DFT results

Sr8P5Br (space group I-4)
functional: r2SCAN+rVV10
electron mass (in the ab plane): 1.9 m_e
electron mass (along c): 0.28 m_e

YNb2Al4 (space group I4/mmm)
functional: MACE-MPA-0 (machine-learned potential)
formation energy: -0.44 eV/atom

Sc3SeS2 (space group Immm), (011) surface, ending in half a plane of Se over Sc
functional: DFT (r2SCAN)
outer atoms move out from slab middle (Se): 0.12 Å

A-type La2O3, sheared by +2.4% between the [0001] and [1-100] axes
functional: hybrid DFT (HSE06)
electron effective mass: 1.00 m_e

InAl3As2Sb2 (space group R3m)
functional: hybrid DFT (HSE06)
calculated band gap: 1.08 eV

Sr2YZn6 (space group P6/mmm)
functional: DFT (r2SCAN)
shear modulus: 18.7 GPa
Young's modulus: 49.5 GPa
Poisson ratio: 0.33
density: 5.27 g/cm³
hydrostatic bulk modulus: 45.4 GPa
universal anisotropy index: 0.48

LaAl2Ge2 (space group P-3m1)
functional: DFT (r2SCAN)
formation energy: -0.55 eV/atom

SnSiP3 (space group Pnma)
functional: HSE06 with spin–orbit coupling
undoped Seebeck coefficient (c, 300 K): -4 μV/K
undoped Seebeck coefficient (c, 600 K): -9 μV/K
undoped Seebeck coefficient (c, 900 K): -14 μV/K

Ta2Co (space group I4/mcm), +2% biaxial strain in the (110) plane
functional: TM
calculated band gap: 0.00 eV
experimental value: unstrained Ta2Co (C16, I4/mcm): band gap = 0 eV (a metal, no gap)

Na2SnMg2Te4 (space group C2/m)
functional: DFT (PBEsol)
shear modulus (Hill average): 6.70 GPa
Young's modulus (Hill average): 18.15 GPa
Poisson's ratio (Hill average): 0.355
longitudinal speed of sound in a polycrystal: 2.624 km/s
transverse speed of sound in a polycrystal: 1.245 km/s

CoPS (space group Pbca)
functional: DFT (r2SCAN)
highest phonon frequency: 487 cm-1
highest longitudinal phonon frequency at gamma: 487 cm-1
mean phonon frequency: 325 cm-1
Debye temperature of the mean phonon frequency: 623 K
widest phonon gap: 0 cm-1
zero point energy: 60.4 meV/atom

MgMn4O8 (space group Pc)
functional: r2SCAN+U shifted to the HSE06 gap
refractive index at 589 nm (at 25° from b): 2.31
refractive index at 589 nm (at 27° from a): 2.34
refractive index at 589 nm (nearly perpendicular to the ab plane): 2.45

Na2MnHf2Se6 (space group C2/m)
functional: r2SCAN+rVV10
electrons per atom (filled shells, Mn 3d): 5.3
band centre from the valence band top (filled shells, Mn 3d): -2.78 eV
electrons per atom (filled shells, Hf 5d): 2.6
electrons per atom (filled shells, Se 4p): 4.8
band centre from the valence band top (filled shells, Se 4p): -2.62 eV

Sc2MnAl3 (space group P63/mmc)
functional: DFT (r2SCAN)
colour CIELAB (L*): 79
colour CIELAB (a*): 0.00
colour CIELAB (b*): 4
colour CIELAB (C*): 4

IrPt2Al3 (space group Cmmm), constrained to the IrCu2Al3 lattice
functional: hybrid DFT (HSE06)
density of states within about 0.2 eV of the Fermi level: 0.332 states/eV per atom

Li2V(CO3)(PO4) (space group P21)
functional: hybrid DFT (HSE06)
sizes of the largest moments within atomic spheres (V): 1.53 μB